Calculated properties

formula  symmetry  system  functional  remark  conduction-band effective mass [m_0]
Ca2Fe3O8  P-1  -  r²SCAN+U  -  3.10
CdCu2Se3SiTe  Cm  -  HSE03  -  0.13
β-silver gallium oxide  -  +1% biaxial strain in the (100) plane  DFT-PBEsol  doubtful: the gap is so narrow that the bands may be inverted  0.18
Ag2MgSe3SnTe  Cm  -  DFT-r2SCAN  -  0.09
lithium titanium silicate  P4/nmm  -  DFT-r2SCAN  -  3.10
F6GeRh  P-1  -  DFT-r2SCAN  -  4.50
F6GeHTl  P1  -  DFT-PBEsol  -  0.82
SrFePoO6  C2  -  r²SCAN+U  -  2.80